1. Rb3Ac2BiS6 (C2/m), Ac on Rb's site, site 4g at 0 0.33 0: r2SCAN+rVV10 with HSE06 band edges (remark: further charges may be stable) transition level above valence band (+2/+1) 2.39 eV, transition level below conduction band (+2/+1) 1.37 eV
2. MgHfO₃ (#155): DFT (PBEsol) lowest optical phonon at the zone centre (negative if imaginary) 158.6 cm⁻¹, mean electronic relative permittivity 4.019, mean lattice thermal conductivity at 300 K 10.52 W/(m K), lattice thermal conductivity across the c axis at 300 K 9.461 W/(m K), lattice thermal conductivity along the c axis at 300 K 12.64 W/(m K), mean lattice thermal conductivity at 300 K with a single isotope of each element 10.58 W/(m K)